TiSi4C5 (Cm), aluminum incorporated on the silicon sublattice (site 4 of 4), 1-in-12 replacement by PBEsol => energy of substitution 1.66 eV
C5H14Cl4N3Sb (P-1) by r2SCAN+rVV10 => Pugh ratio (K/G) 3.16, longitudinal wave speed c_L 2.97 km/s, shear-wave speed c_s 1.40 km/s, Debye sound velocity v_D 1.58 km/s, Debye temperature (Θ_D) 206 K, κ_ph,min 0.62 W/m-K
Pb3ZrTi2O9 (Cm) by r2SCAN (remark: signs depend on the cell's orientation) => e11 -4.42 C m⁻², e12 -1.74 C m⁻², e13 -0.42 C m⁻², e15 -1.18 C m⁻², e24 1.28 C m⁻², e26 -5.10 C m⁻²
C6H13CdNO9 (P2_1) by r2SCAN+rVV10 => elastic stiffness constant C11 46.8 GPa, elastic stiffness constant C12 21.3 GPa, elastic stiffness constant C13 28.3 GPa, elastic stiffness constant C22 43.3 GPa, elastic stiffness constant C23 20.3 GPa, elastic stiffness constant C33 33.1 GPa